formula; symmetry; case; functional; remark; result
Sc5HfZr2; Pbam; -; DFT (r2SCAN); -; ρλ product along the least favorable axis 25.6 ×10⁻¹⁶ Ω m²
Au₂AgBa₄; Pnma; -; DFT (r2SCAN); -; "V_zz(Ag) -2.61 ×10²¹ V/m²; η of the EFG at Ag 0.71"
ordered Sc₀.₅Al₀.₅N; Pmc2₁; Al self-interstitial; r2SCAN with HSE06 band edges; further charges may be stable; "number of singly occupied orbitals in the +3 charge state 0.00; number of singly occupied orbitals in the +2 charge state 1"
Zn₂Dy; Imma; -; DFT (r2SCAN); -; "ε_2^inter(3 eV) 8.2; ε_2^inter(5 eV) 8.7"
MoNb₂Al; Fm3̄m; -; rSCAN; doubtful: it includes the strain energy of another functional's geometry; structural energy difference relative to the Immm form 44.45 meV/atom
Sn₂InBa₂; C2/m; -; DFT (r2SCAN); -; "V_zz(In) 2.21 ×10²¹ V/m²; η of the EFG at In 0.58; absolute value of eQV_zz/h at the indium nucleus 41.2 MHz; In NQR frequency ν_NQR (highest line) 6.69 MHz"
Li₄O₄C; Cm; -; DFT (r2SCAN); -; mean atomic volume 9.9 Å3/atom
Y₃Se₂; P3̄m1; -; r2SCAN+rVV10; -; "volume-normalised absorption cross-section of a small spherical particle in water over 400–700 nm 36 μm²/μm³; volume-normalised absorption cross-section of a small spherical particle in water over 700–1350 nm 7.6 μm²/μm³"
Zr2Co3Cu; P63/mmc; -; DFT (r2SCAN); -; "μ_0M 0.46 T; P(E_F) -30 %"
Sr2NbMoO6; Fm-3m; -; r2SCAN+U; -; "V_zz(Sr) -0.02 ×10²¹ V/m²; η of the EFG at Sr 0.00; absolute value of eQV_zz/h at the strontium nucleus 0.150 MHz; Sr NQR frequency ν_NQR (highest line) 0.025 MHz; V_zz(Nb) -0.23 ×10²¹ V/m²; η of the EFG at Nb 0.00"
GaCo₄Mn₃(110) surface; I4/mmm; outermost layer 4 Co, subsurface Mn₃Ga; DFT (r2SCAN); -; vacuum work function 4.00 eV
MnCo₃MgO₈; C2; temp. 600 K; r2SCAN+U; -; "lattice thermal conductivity along the a axis within a single 100 nm grain 11 W m-1 K-1; intragranular κ_lat along the b axis (grain size 100 nm) 12 W m-1 K-1; lattice thermal conductivity along the c axis within a single 100 nm grain 6.5 W m-1 K-1"
2H-AuAlO2; P63/mmc; -; PET-OMat-S (machine-learned potential); -; "isotropic average of the lattice thermal conductivity tensor at room temperature 33.43 W m-1 K-1; κ_L perpendicular to c at room temperature 34.54 W m-1 K-1; c-axis κ_lat at room temperature 31.21 W m-1 K-1; directionally averaged lattice thermal conductivity at room temperature without isotope scattering 33.45 W m-1 K-1"
Cu₃RuZr₄; P4/mmm; -; DFT (r2SCAN); -; "Drude plasma energy ħΩ_p 3.91 eV; root-mean-square Fermi velocity 3.26 ×10⁵ m/s; ρ_0λ product 11.5 ×10⁻¹⁶ Ω m²; lowest plasma frequency ω_p 3.83 eV; maximum plasma frequency 4.07 eV; ρλ along the most favorable axis 11.0 ×10⁻¹⁶ Ω m²"
AlZnAsS; Pmm2; -; DFT (r2SCAN); -; "modulus of rigidity 39 GPa; elastic modulus 99 GPa"
ZrSiO₄; I4₁/amd; Al-H pair (Al_Si–Hᵢ); PBE0; -; "association energy for (Al_Si-Hᵢ)• from Al_Si× + Hᵢ• (> 0 is attractive) 0.41 eV; association energy for (Al_Si-Hᵢ)× from Al_Si′ + Hᵢ• (> 0 is attractive) 0.76 eV; association energy for (Al_Si-Hᵢ)′′ from Al_Si′ + Hᵢ′ (> 0 is attractive) -0.18 eV"
IrEuRbH₆; F4̄3m; -; DFT (r2SCAN); -; "abs(m_spin) on Eu (SOC) 6.83 μ_B; net spin moment μ_S from a spin-orbit calculation 6.98 μB per formula unit"
usovite-type Fe₂CoCaBa₂F₁₄; -; -; r2SCAN+U; -; "⟨q_Bader⟩(Ba) 1.77 e; ⟨q_Bader⟩(Ca) 1.70 e; ⟨q_Bader⟩(Co) 1.56 e; ⟨q_Bader⟩(Fe) 2.12 e; ⟨q_Bader⟩(F) -0.79 e"
AuCu₄Sb; F4̄3m; -; DFT (r2SCAN); -; compression modulus 131 GPa
Cu3SbF12; Im-3m; -; DFT (r2SCAN); -; D(E_F) with spin-orbit interaction 0.37 per eV per atom
glassy 56ZnO·34SnO₂·10WO₃; -; -; r2SCAN+rVV10; a learned potential made the glass; material density 6.34 g/cm3
K2TiS3; C2/c; holes; HSE06 + SOC; -; "S at carrier concentration 1e+18 cm⁻³ and T = 900 K 713 μV/K; S at carrier concentration 1e+19 cm⁻³ and T = 900 K 514 μV/K; S at carrier concentration 1e+20 cm⁻³ and T = 900 K 317 μV/K; S at carrier concentration 1e+21 cm⁻³ and T = 900 K 131 μV/K"
ordered K₀.₅Na₀.₅C; Pnma; -; DFT (r2SCAN); -; "energy above hull (E_hull) 133 meV/atom; E_coh 4.19 eV atom⁻¹; D_calc 1.87 g/cm3"
La₄PSe₂S; P2/m; -; r2SCAN+rVV10; -; mean atomic volume 27.3 Å3/atom
VHfTe₄; C2/m; -; r2SCAN+rVV10; -; net magnetic moment μ 0.00 μB/atom
Al₅PAsSb₃(010) surface; Imm2; t_film = 4.2 Å; DFT (r2SCAN); -; surface ionization energy 5.14 eV
ordered SnS₁.₅Te₀.₅; C2/m; -; PET-OMAD-S (machine-learned potential); doubtful: it includes the strain energy of another functional's geometry; formation energy per atom -0.32 eV atom⁻¹
Cu3AlTe4; I-42m; -; r2SCAN+rVV10; metallic, and in good metals electrons carry most of the heat; "B/G 4.45; longitudinal sound velocity 3.70 km/s; transverse speed of sound 1.54 km/s; Debye-averaged speed of sound 1.74 km/s; Debye temperature T_D 175 K; κ_min 0.43 W m-1 K-1"
Hf₄C₂BiAs; P6̄m2; -; DFT (r2SCAN); -; "stiffness matrix element C11 253 GPa; stiffness matrix element C12 102 GPa; stiffness matrix element C13 97.7 GPa; stiffness matrix element C33 259 GPa; stiffness matrix element C44 92.7 GPa"
Ac6WO12; R-3; -; DFT (r2SCAN); -; "hole effective mass in the ab plane 5.0 m_e; hole effective mass along the c axis 9.6 m_e"
GaHf4S8; R-3m; -; DFT (r2SCAN); -; formation energy per atom -1.61 eV atom⁻¹
GaCuLa₂; Pmmn; -; DFT (r2SCAN); -; "D_calc 6.87 g/cm3; decomposition energy ΔE_d (compound minus competing phases) 42 meV/atom; E_coh 4.05 eV atom⁻¹; N(E_F) 0.59 per eV per atom"